With DFT-r2SCAN, we obtain for hexagonal InSe2Ta (P-6m2) a DOS at the Fermi level (SOC included) of 0.40 per eV per atom.
With DFT-r2SCAN, we obtain for hexagonal Ga5Mg5Sn (P-6m2) a DOS at the Fermi level (SOC included) of 0.29 per eV per atom.
With DFT-r2SCAN, we obtain for tetragonal CdHg2 (I4/mmm) a DOS at the Fermi level (SOC included) of 0.27 per eV per atom.
Calculations on HfTa2Ru3 (P4/mmm) with DFT-r2SCAN yield a DOS at the Fermi level (SOC included) of 0.82 per eV per atom and an E_coh (SOC) of 7.08 eV atom⁻¹.
With DFT-r2SCAN, we obtain for hexagonal AlHf3Sb2Zr3 (P-62m) a DOS at the Fermi level (SOC included) of 0.27 per eV per atom.
Calculations on trigonal AgAu2MgZn2 (P-3m1) with DFT-r2SCAN yield a DOS at the Fermi level (SOC included) of 0.24 per eV per atom.
With DFT-r2SCAN, we obtain for FeCoRhIr (Pmmm) a DOS at the Fermi level (SOC included) of 0.59 per eV per atom and an E_coh (SOC) of 5.28 eV atom⁻¹.
Calculations on tetragonal Au4Mg5Pd (P4/mmm) with DFT-r2SCAN yield a DOS at the Fermi level (SOC included) of 0.27 per eV per atom.
With DFT-r2SCAN, we obtain for CaIr6In6 (Immm) a DOS at the Fermi level (SOC included) of 0.68 per eV per atom.
With DFT-r2SCAN, we obtain for orthorhombic AuSc (Pnma) a DOS at the Fermi level (SOC included) of 0.70 per eV per atom.
Calculations on orthorhombic Ce2Rh3Sn5 (Cmc21) with DFT-r2SCAN yield a DOS at the Fermi level (SOC included) of 0.89 per eV per atom.
With DFT-r2SCAN, we obtain for orthorhombic GeIrMn (Pnma) a DOS at the Fermi level (SOC included) of 0.22 per eV per atom.
With DFT-r2SCAN, we obtain for cubic Co3Ir (Pm-3m) a DOS at the Fermi level (SOC included) of 0.81 per eV per atom and an E_coh (SOC) of 5.05 eV atom⁻¹.
With r2SCAN+rVV10, we obtain for tetragonal SbSr2 (I4/mmm) a DOS at the Fermi level (SOC included) of 0.27 per eV per atom.
With DFT-r2SCAN, we obtain for SrPdPt4 (P-6m2) a DOS at the Fermi level (SOC included) of 0.55 per eV per atom.
With DFT-r2SCAN, we obtain for orthorhombic AuCuZn2 (Pmmn) a DOS at the Fermi level (SOC included) of 0.26 per eV per atom.
Calculations on LaIrSiP (P4/nmm) with DFT-r2SCAN yield a DOS at the Fermi level (SOC included) of 0.34 per eV per atom and an E_coh (SOC) of 5.87 eV atom⁻¹.
With DFT-r2SCAN, we obtain for monoclinic Ca3IrZn (P21/c) a DOS at the Fermi level (SOC included) of 0.64 per eV per atom and an E_coh (SOC) of 3.12 eV atom⁻¹.
Calculations on monoclinic ordered Hf0.5Ti0.5NbC2 (P2/m) with DFT-r2SCAN yield a DOS at the Fermi level (SOC included) of 0.31 per eV per atom and an E_coh (SOC) of 7.57 eV atom⁻¹.
With DFT-r2SCAN, we obtain for tetragonal Co2NiW (P4/mmm) a DOS at the Fermi level (SOC included) of 0.45 per eV per atom and an E_coh (SOC) of 5.23 eV atom⁻¹.
With DFT-r2SCAN, we obtain for BaLa5Sn3 (P63/mcm) a DOS at the Fermi level (SOC included) of 0.71 per eV per atom.
With DFT-r2SCAN, we obtain for VWRh6 (P-6m2) a DOS at the Fermi level (SOC included) of 0.60 per eV per atom and an E_coh (SOC) of 5.82 eV atom⁻¹.
With DFT-r2SCAN, we obtain for La2Ir3GaAl4 (P-4m2) a DOS at the Fermi level (SOC included) of 0.66 per eV per atom.
Calculations on orthorhombic CuIrMgZn (Pmmm) with DFT-r2SCAN yield a DOS at the Fermi level (SOC included) of 0.26 per eV per atom and an E_coh (SOC) of 3.60 eV atom⁻¹.